{"formula": "orthorhombic Ta7HfN8", "sg": "#65", "xc": "DFT-PBEsol", "unit cell volume (Z = 2) [Å³]": 339.0, "volume per atom [Å³]": 10.59}
{"formula": "LaHBr2", "sg": "P63/mmc", "xc": "DFT-PBE", "unit cell volume (8 atoms) [Å³]": 234.7, "volume per atom [Å³]": 29.34}